Calculated properties

Y2Ir2Li (Immm)
functional: PBEsol
volume of the unit cell (10 atoms): 193.2 Å³

V2GeSn (Pmm2)
functional: PBEsol
unit cell volume: 151.8 Å³
number of atoms in the cell: 8

SnPbCd2S4 (Cmmm)
functional: PBEsol
unit-cell volume (Z = 2): 353.7 Å³

Co8SiGe3 (P-6m2)
functional: SevenNet-0 (machine-learned potential)
cell volume: 137.1 Å³
number of atoms in the cell: 12
volume per atom: 11.42 Å³